First-principles data

r2SCAN+U predicts that Co2O(PO4) (C2/c) has an average volume per atom of 10.8 A^3/atom.
r2SCAN gives MoLuO3 (P2_1/c, No. 14) an average volume per atom of 11.9 A^3/atom.
LDA predicts that SnInO2 (R-3m, No. 166) has an average volume per atom of 15.4 A^3/atom.
PET-MAD-S 1.6 (machine-learned potential) predicts that In2Al3P4Sb (Cm) has an average volume per atom of 24.0 A^3/atom.
vdW-DF-cx predicts that SbOBr (P4/nmm, No. 129) ((001)-plane biaxial strain: +4.5%) (remark: doubtful: it relaxed to a cell whose proportions differ from the given one's by over 8%) has an average volume per atom of 20.3 A^3/atom.
r2SCAN gives InGa4P3NSb (Cm) an average volume per atom of 20.6 A^3/atom.
SevenNet-0 (machine-learned potential) predicts that SrRu2As2 (I4/mmm) has an average volume per atom of 20.1 A^3/atom.
PET-MAD-S 1.6 (machine-learned potential) predicts that AgAt (F-43m, No. 216) has an average volume per atom of 38.1 A^3/atom.
r2SCAN+rVV10 gives ScSbS3 (Pnma, No. 62) an average volume per atom of 27.2 A^3/atom.
r2SCAN+U+rVV10 predicts that VPb2Cl6 (R-3, No. 148) has an average volume per atom of 26.3 A^3/atom.
r2SCAN predicts that ErNi9In2 (P4/mbm) has an average volume per atom of 13.3 A^3/atom.
r2SCAN+U gives Mn2ZnNa2O6 (C2/m, No. 12) an average volume per atom of 10.9 A^3/atom.